First-principles data

Formula, Space group, Case, Functional, Remark, Result, observed
CuGeO3, C2/m, -, r2SCAN+U+rVV10, -, mean Bader charge on copper atoms 1.22 e; mean Bader charge on germanium atoms 2.47 e; mean Bader charge on oxygen atoms -1.23 e, -
orthorhombic K2LiMnBr5, "Cmc2_1, No. 36", -, r2SCAN+U+rVV10, -, shortest Li–Br bond length 2.49 Å; shortest Mn–Br bond length 2.50 Å; shortest K–Br bond length 3.21 Å, -
tetragonal V2MnRu5, "I4/mmm, No. 139", -, r2SCAN, -, V 3d orbital occupancy per atom 3.8; DOS-weighted average of E − E_F over occupied V 3d states -2.04 eV; Mn 3d orbital occupancy per atom 5.6; DOS-weighted average of E − E_F over occupied Mn 3d states -2.76 eV; Ru 4d orbital occupancy per atom 7.3; DOS-weighted average of E − E_F over occupied Ru 4d states -2.84 eV, -
orthorhombic Nd3Zn11, "Immm, No. 71", -, r2SCAN, -, C11 155 GPa; C12 59.8 GPa; C13 27.3 GPa; C22 109 GPa; C23 63.4 GPa; C33 136 GPa, -
tetragonal Zr2NbGe2, "P4/mbm, No. 127", -, r2SCAN, -, bulk modulus B 150 GPa, -
orthorhombic Ba2SrCaTe4, "Cmmm, No. 65", -, PBEsol+D3(BJ), doubtful, electron effective mass m* 0.29 m₀, -
hexagonal SrBe3O4, "P-62c, No. 190", "Be(i), optimal growth conditions for forming the defect", r2SCAN with HSE06 band edges, -, formation energy at the VBM for charge state +2 -4.07 eV; formation energy at the VBM for charge state +1 -0.62 eV; formation energy at the VBM for charge state 0 3.43 eV; formation energy at the VBM for charge state -1 8.79 eV, -
orthorhombic calcium ferrite, "Pnma, No. 62", -, r2SCAN+U, -, calculated band gap E_g 1.89 eV, band gap = 1.9 eV (p-type)
monoclinic Ge5H10N2Te2, "C2/c, No. 15", at 6 GPa, HSE06, -, calculated E_g (direct) 2.643 eV; hole eff. mass (directional harmonic avg.) 0.971 m₀, -
LaSc5Sb6, C2/m, -, r2SCAN+rVV10, -, "abs. cross section per particle volume (small sphere in water, 400–700 nm) 13 μm²/μm³; abs. cross section per particle volume (small sphere in water, 700–1350 nm) 4.5 μm²/μm³", -
orthorhombic Pb2AuUS5, "Cmc2_1, No. 36", -, r2SCAN+rVV10, -, Pb 6s orbital occupancy per atom 1.9; normalized first moment of the occupied Pb 6s projected density of states about the VBM -7.40 eV; Pb 6p orbital occupancy per atom 1.5; Au 5d orbital occupancy per atom 9.5; normalized first moment of the occupied Au 5d projected density of states about the VBM -3.59 eV; U 6d orbital occupancy per atom 2.7, -
orthorhombic CuP4Se4I, "Cmce, No. 64", -, r2SCAN+rVV10, -, rms displacement of Cu along the a axis at 298 K 0.122 Å; rms displacement of Cu along the b axis at 298 K 0.163 Å; rms displacement of Cu along c at 298 K 0.117 Å; rms displacement of P along the a axis at 298 K 0.107 Å; rms displacement of P along the b axis at 298 K 0.153 Å; rms displacement of P along c at 298 K 0.124 Å, -
orthorhombic Zr2AgN, "Cmcm, No. 63", -, r2SCAN, -, shortest Zr–N bond length 2.24 Å; Ag–Ag nearest-neighbor distance 2.75 Å, -
orthorhombic MnFe2B4, "Immm, No. 71", -, "PBEsol+DMFT at 600 K with a fixed double counting, paramagnetic", -, "gap in the paramagnetic DMFT spectral function 0.0 eV; m*/m_DFT from DMFT 3.45; DMFT Sommerfeld coefficient C_el/T per formula unit 88.3 mJ/(mol K²); maximum instantaneous local moment along a single axis (DMFT) 2.25 Bohr magnetons; max. long-lived local moment m_z (DMFT, PM phase) 1.29 Bohr magnetons", -
BaRhSn, C2/m, -, r2SCAN, -, reflectance at 450 nm 41 %; reflectance at 550 nm 47 %; reflectance at 633 nm 52 %; reflectance at 650 nm 52 %, -
monoclinic Co5Ge2, "C2/m, No. 12", -, r2SCAN, -, atomic volume 11.5 Å3/atom, -
monoclinic GeAsP, "P2_1, No. 4", conduction-band electrons, r2SCAN+SOC, "The undoped crystal's own electrons and holes change the coefficient by 10 μV/K or more up to 10¹⁸ per cm³ at 900 K, and the second set's often at heavier doping and lower temperature too. Those values hang on the gap, and on giving electrons and holes the same relaxation time. r2SCAN usually makes a gap too narrow. HSE06 gives these bands a gap of 1.42 eV", Seebeck coefficient S at T = 300 K and doping concentration 1e+18 cm⁻³ -441 μV K⁻¹; Seebeck coefficient S at T = 300 K and doping concentration 1e+19 cm⁻³ -251 μV K⁻¹; Seebeck coefficient S at T = 300 K and doping concentration 1e+20 cm⁻³ -96 μV K⁻¹; Seebeck coefficient S at T = 300 K and doping concentration 1e+21 cm⁻³ -33 μV K⁻¹, -
monoclinic HgTi2I6, "C2/m, No. 12", -, HSE06, -, calculated band gap E_g 1.41 eV, -
orthorhombic MgGe2Se3, "Immm, No. 71", -, r2SCAN+SOC, "The undoped crystal's own electrons and holes change the coefficient by 10 μV/K or more up to 10¹⁹ per cm³ at 900 K, and the second set's often at heavier doping and lower temperature too. Those values hang on the gap, and on giving electrons and holes the same relaxation time. r2SCAN usually makes a gap too narrow. HSE06 gives these bands a gap of 0.88 eV", Seebeck coefficient along a at zero doping and T = 600 K 189 μV K⁻¹; Seebeck coefficient along a at zero doping and T = 900 K 165 μV K⁻¹; intrinsic b-axis thermopower at 600 K -144 μV K⁻¹; intrinsic b-axis thermopower at 900 K -121 μV K⁻¹; undoped c-axis Seebeck coefficient at 600 K 332 μV K⁻¹; undoped c-axis Seebeck coefficient at 900 K 166 μV K⁻¹, -
cubic ScNiRhAl, "F-43m, No. 216", -, r2SCAN, -, Sc 3d orbital occupancy per atom 1.9; DOS-weighted average of E − E_F over occupied Sc 3d states -2.80 eV; Ni 3d orbital occupancy per atom 8.9; DOS-weighted average of E − E_F over occupied Ni 3d states -2.13 eV; Rh 4d orbital occupancy per atom 8.4; DOS-weighted average of E − E_F over occupied Rh 4d states -3.07 eV, -
trigonal FeZrSbO6, "P312, No. 149", -, r2SCAN+U, -, total magnetic moment per atom 0.00 μB per atom, -
monoclinic Ta6O, "C2/m, No. 12", (001)-plane biaxial strain: +1.2%, PBEsol, -, lowest optical phonon frequency at Γ (imaginary shown as negative) 97.30 cm-1, -
orthorhombic Sr2Si, Pnma, holes, r2SCAN+SOC, "The undoped crystal's own electrons and holes change the coefficient by 10 μV/K or more up to 10¹⁸ per cm³ at 600 K and up to 10¹⁹ at 900 K, and the second set's often at heavier doping and lower temperature too. Those values, of which some even have their sign reversed, hang on the gap, and on giving electrons and holes the same relaxation time. r2SCAN usually makes a gap too narrow", Seebeck coefficient S at T = 300 K and doping concentration 1e+18 cm⁻³ 535 μV K⁻¹; Seebeck coefficient S at T = 300 K and doping concentration 1e+19 cm⁻³ 341 μV K⁻¹; Seebeck coefficient S at T = 300 K and doping concentration 1e+20 cm⁻³ 168 μV K⁻¹; Seebeck coefficient S at T = 300 K and doping concentration 1e+21 cm⁻³ 44 μV K⁻¹, -
triclinic yttrium selenite, "P-1, No. 2", -, r2SCAN, -, shortest Se–O bond length 1.66 Å; shortest Y–O bond length 2.19 Å, -